DFT results

[r2SCAN, from the Fermi surface] NbWNi6 in Pmm2, No. 25: average plasma frequency ω_p = 3.26 eV
[r²SCAN] Hf3Ti2W3C4 in P3m1, No. 156, neutral interstitial carbon, cell size N_atoms = 48: largest host-atom relaxation distance = 0.158 Å